DFT results

| Compound | Space group | System | experiment | Theory | Remark | Result |
|---|---|---|---|---|---|---|
| CuAgTl2Te2 | No. 115 | - | - | r²SCAN | - | crystal density 8.13 g/cm³; atomisation energy per atom 2.76 eV/atom |
| silicon | No. 10 | - | Si (Fd-3m): density = 2328 kg/m³ (300 K, n-type) | PBEsol | - | crystal density 2.09 g/cm³ |
| In3AlAs2P2 | Amm2 | 1 + 1 superlattice | - | HSE06+D3(BJ)-ATM | - | calculated bandgap energy 1.17 eV |
| L10 CuNi | - | - | - | PET-OMAD-S (machine-learned potential) | - | C44 102.6 GPa; νH 0.341; polycrystalline longitudinal sound velocity 5.445 km/s; polycrystalline transverse sound velocity 2.672 km/s; Debye characteristic temperature from elastic data 404.7 K |
| Fe3K3Cl13 | No. 3 | - | - | r2SCAN+rVV10 | the magnetic order is undecided | net magnetization 0.21 μB per atom |
| SrCaZnBiAs | Cmc21 | - | - | HSE06 | - | calculated smallest direct gap 0.48 eV; crystal density 5.47 g/cm³; energy above the lowest-energy combination of other phases 61 meV atom⁻¹ |
| CuRbTeO3 | No. 11 | - | - | r²SCAN | - | enthalpy of formation -1.17 eV/atom |
| NaSn2N3 | Cmc21 | - | - | r2SCAN+rVV10 | - | electron density-of-states effective mass 0.19 m0; minimum directional electron effective mass 0.16 m0; electron effective mass in the heaviest direction 0.22 m0; interband spacing to the next-higher band at the electron band edge 2.70 eV; valence-band DOS effective mass 3.67 m0; hole effective mass in the lightest direction 0.88 m0 |
| 2H-tin disulfide | - | -3% (0001) biaxial strain | - | r2SCAN+D3(BJ) | - | V/N 22.0 Å^3/atom |
| Al11Mo | No. 162 | - | - | r²SCAN | - | enthalpy of formation -0.07 eV/atom |
| InMg2AgTe4 | No. 82 | - | - | HSEsol | - | net magnetization 0.00 μB per atom |
| cesium gadolinium sulfate | No. 155 | - | - | r²SCAN | - | net magnetization 0.58 μB per atom |